Computed values

Task: estimate the LDA+U result for CaMn2P2 in P-3m1 (remark: other calculations of this phase find no net moment).
Answer: total magnetic moment 2.77 μB per formula unit

Q: What does r2SCAN give for Be3 Ni6 Si1 in P4/mmm?
A: The total magnetic moment is 0.00 μB per formula unit.

Q: What does r2SCAN+U give for Cu1 F6 Fe1 in R-3?
A: The total magnetic moment is 3.00 μB per formula unit.

Q: What does r2SCAN give for MnCrN2 in P4/mmm?
A: The total magnetic moment is 0.00 μB per formula unit.

Task: estimate the WC result for Co1 Fe2 Mn1 in P4/mmm (remark: other calculations of this phase find no net moment).
Answer: total magnetic moment 7.4 μB per formula unit

Task: estimate the r2SCAN result for B1 La1 Pt2 in P6_222.
Answer: total magnetic moment 0.00 μB per formula unit

Task: estimate the r2SCAN result for S1 Te1 Zn2 in I-42d.
Answer: total magnetic moment 0.00 μB per formula unit

Task: estimate the r2SCAN result for Cu1 Lu1 Si1 in P-6m2.
Answer: total magnetic moment 0.00 μB per formula unit

Task: estimate the BEEF-vdW result for Mn2FeCo7 in P1 (remark: another spin order may be lower).
Answer: total magnetic moment 19.93 μB per formula unit

Task: estimate the r2SCAN result for C1 W2 in P-31m.
Answer: total magnetic moment 0.00 μB per formula unit

Q: What does PBE0 give for Sr2CuTaO6 in R-3?
A: The total magnetic moment is 0.00 μB per formula unit.

Q: What does PBEsol give for AlB2-type CrB2 (remark: other calculations of this phase find no net moment)?
A: The total magnetic moment is 0.67 μB per formula unit.

Task: estimate the r2SCAN result for Na1 O3 Ta1 in R3c.
Answer: total magnetic moment 0.00 μB per formula unit

Q: What does r2SCAN+rVV10 give for Br6 Cs1 Na1 Np1 in P-31c?
A: The total magnetic moment is 3.00 μB per formula unit.

Task: estimate the HSE06 result for CePa2O7 in R-3m.
Answer: total magnetic moment 0.00 μB per formula unit

Q: What does r2SCAN+U give for Ba2YV3O11 in P21/c?
A: The total magnetic moment is 0.00 μB per formula unit.